{"formula": "orthorhombic Zr2TiS3Cl3", "sg": "Pmmn", "xc": "r²SCAN+rVV10", "width of the clear window above the lowest plasmon [eV]": 0.00, "width of the hyperbolic range of photon energy [eV]": 1.38, "chroma C*": 6, "lightness L*": 47, "redness a*": 1, "yellowness b*": -6}
{"formula": "cubic CuZr4S8", "sg": "F-43m", "xc": "r²SCAN", "width of the clear window above the lowest plasmon [eV]": 0.32, "width of the hyperbolic range of photon energy [eV]": 0.00, "chroma C*": 8, "lightness L*": 66.8, "redness a*": 2, "yellowness b*": 7}
{"formula": "CaTm5MgS8", "sg": "Immm", "xc": "r²SCAN", "width of the clear window above the lowest plasmon [eV]": 0.00, "width of the hyperbolic range of photon energy [eV]": 0.00, "chroma C*": 17, "lightness L*": 35, "redness a*": 17, "yellowness b*": -1}
{"formula": "monoclinic CuMg2Se6", "sg": "P2_1/c", "xc": "r²SCAN+rVV10", "width of the clear window above the lowest plasmon [eV]": 0.00, "width of the hyperbolic range of photon energy [eV]": 0.08, "chroma C*": 5, "lightness L*": 60, "redness a*": -3, "yellowness b*": 4}